Calculated properties

DFT-r2SCAN gives Os-189 Moessbauer spectrometry of Na3OsO4(OH)2 (P2_1/m) an isomer shift against a source of ¹⁸⁹Ir (Os) of -2.07 mm/s.
r2SCAN+rVV10 predicts that the 189Os Mössbauer spectrum of CdOsBr6 (C2/m) has an isomer shift against a source of ¹⁸⁹Ir (Os) of 1.05 mm/s.